Calculated properties

compound; space group; case; functional; result
monoclinic Tl2Sc2US6; C2/m, No. 12; -; r²SCAN+rVV10; formation energy -1.63 eV atom⁻¹
NiZn/AlGaN2(10-10) interface; -; -; r2SCAN; interface energy 2.02 J/m²
Fe3Ni2; Pmna; (100) surface, 6.0 Å film; LDA; E_vac − EF 4.85 eV
orthorhombic LiTi2N3; Cmcm, No. 63; (001)-oriented surface; r2SCAN; surface energy σ 1.04 J/m²